Au (Im-3m), neutral Au vacancy, Au-rich | DFT-r2SCAN | E<sub>f</sub> (unrelaxed) 0.68 eV
LaPd<sub>2</sub>Si<sub>2</sub> (I4/mmm), neutral palladium vacancy, under palladium-rich conditions | DFT-r2SCAN | E<sub>f</sub> (unrelaxed) 2.08 eV | net moment change 0.0 μB